Task: estimate the r2SCAN result for BaTh(BO3)2 (space group R-3).
Answer: cell volume V (hexagonal axes) 451.2 Å³ and number of formula units Z 3

Task: estimate the MS2 result for Ir7Hg (space group Fm-3m).
Answer: cell volume V 466.8 Å³, number of formula units Z 4 and volume per atom 14.59 Å³

Q: What does HSE06 give for Ga3PAs2 (space group Immm)?
A: The cell volume V is 218.4 Å³ and the number of formula units Z is 2.

Q: What does HSE06+D3 give for Tl2Cd2(SO4)3 (thallium cadmium sulfate) (space group P2_13) (remark: D3 may have made this false)?
A: The cell volume V is 1159 Å³ and the number of formula units Z is 4.

Task: estimate the r2SCAN+rVV10 result for Mn2Ag5Ga (space group Pbam) (remark: not the ground state).
Answer: cell volume V 264.3 Å³ and number of atoms in the cell 16

Q: What does r2SCAN give for Pb3TiO6 (space group R3)?
A: The cell volume V (hexagonal axes, 30 atoms) is 508.5 Å³.

Task: estimate the r2SCAN result for Au5Pd (space group R32).
Answer: cell volume V (hexagonal axes, 18 atoms) 307.6 Å³

Task: estimate the PBEsol result for Zr3Ti3Si2P (space group P-62m).
Answer: cell volume V 150.6 Å³ and number of formula units Z 1